At the PBEsol+DMFT level, CoPd2Zn in P4mm (+1.5% biaxial strain in the (001) plane) shows an electronic specific heat coefficient of 35.188 mJ/(mol K²). According to PBEsol+DMFT, CoNi in Pnma has an electronic specific heat coefficient of 52.14 mJ/(mol K²). At the PBEsol+DMFT level, ordered Zr0.5Ti0.5TaSi in P4mm shows an electronic specific heat coefficient of 3.729 mJ/(mol K²). According to PBEsol+DMFT, BaCo2Cu in Cm has an electronic specific heat coefficient of 65.96 mJ/(mol K²). At the PBEsol+DMFT level, ZrTi2N in C2/m shows an electronic specific heat coefficient of 3.996 mJ/(mol K²). According to PBEsol+DMFT, the (100) surface of LaRuAsO in P4/nmm (8.2 Å film) has an electronic specific heat coefficient of 3.852 mJ/(mol K²). According to PBEsol+DMFT, Zr3Co3Zn2Hg in Amm2 (Pm order with 50% unlike pairs) has an electronic specific heat coefficient of 25.209 mJ/(mol K²). At the PBEsol+DMFT level, Co10CuNi in Cm shows an electronic specific heat coefficient of 216.4 mJ/(mol K²). According to PBEsol+DMFT, CoPtCu3Al3 in P4mm (on the lattice of CoPtNi3Al3) has an electronic specific heat coefficient of 11.064 mJ/(mol K²). At the PBEsol+DMFT level, La5Nb2O12 in C2/m shows an electronic specific heat coefficient of 7.20 mJ/(mol K²). According to PBEsol+DMFT, CoPd2Ni6 in C2/m has an electronic specific heat coefficient of 224.64 mJ/(mol K²). According to PBEsol+DMFT, Nb4CN3 in Cmm2 has an electronic specific heat coefficient of 9.224 mJ/(mol K²). According to PBEsol+DMFT, paramontroseite VO2 in Pnma has an electronic specific heat coefficient of 27.159 mJ/(mol K²). According to PBEsol+DMFT, Ti4Ir2Co in R-3m has an electronic specific heat coefficient of 21.371 mJ/(mol K²). According to PBEsol+DMFT, ordered W0.5Mo0.5Si2 in P4/nmm has an electronic specific heat coefficient of 0.471 mJ/(mol K²). According to PBEsol+DMFT, Sc2CrNi9 in P4/mmm has an electronic specific heat coefficient of 52.93 mJ/(mol K²). According to PBEsol+DMFT, CoPd3 in R-3m (at 15 GPa) has an electronic specific heat coefficient of 81.84 mJ/(mol K²). At the PBEsol+DMFT level, Ta3PdPt2 in P4/mmm shows an electronic specific heat coefficient of 9.192 mJ/(mol K²). According to PBEsol+DMFT, VS3 in Cmcm (at 1 GPa) has an electronic specific heat coefficient of 3.400 mJ/(mol K²). According to PBEsol+DMFT, NbInO2 in R-3m (on the lattice of VInO2) has an electronic specific heat coefficient of 6.036 mJ/(mol K²). According to PBEsol+DMFT, Zr2Co2Al(100) in Immm (8.0 Å film) has an electronic specific heat coefficient of 15.795 mJ/(mol K²). At the PBEsol+DMFT level, TaNbB3 in Amm2 (1 + 1 superlattice) shows an electronic specific heat coefficient of 3.190 mJ/(mol K²). At the PBEsol+DMFT level, HfVWSi6 in Fmm2 shows an electronic specific heat coefficient of 5.355 mJ/(mol K²). According to PBEsol+DMFT, NiBiNO in P4/nmm (at 6 GPa) has an electronic specific heat coefficient of 2.160 mJ/(mol K²). At the PBEsol+DMFT level, ZrRuCo4 in F-43m (+2% biaxial strain in the (001) plane, other dimensions held) shows an electronic specific heat coefficient of 80.16 mJ/(mol K²). According to PBEsol+DMFT, Fe3CoAl2In2 in P4mm (2 + 2 superlattice) has an electronic specific heat coefficient of 128.88 mJ/(mol K²). At the PBEsol+DMFT level, FeNiZn4Ag2 in P4/mmm shows an electronic specific heat coefficient of 64.712 mJ/(mol K²). According to PBEsol+DMFT, Hf2NiAg in Fm-3m has an electronic specific heat coefficient of 11.216 mJ/(mol K²). At the PBEsol+DMFT level, niobium monoxide (NbO) in Pm-3m shows an electronic specific heat coefficient of 2.564 mJ/(mol K²). In the lab, it shows a Sommerfeld coefficient of 2.48 mJ/(mol K²) (ordered defect NaCl). At the PBEsol+DMFT level, Ir3Rh in I4/mmm shows an electronic specific heat coefficient of 9.712 mJ/(mol K²). According to PBEsol+DMFT, TaMo3S7Te in P3m1 has an electronic specific heat coefficient of 5.82 mJ/(mol K²). At the PBEsol+DMFT level, YTaNbGe2 in F222 shows an electronic specific heat coefficient of 3.790 mJ/(mol K²).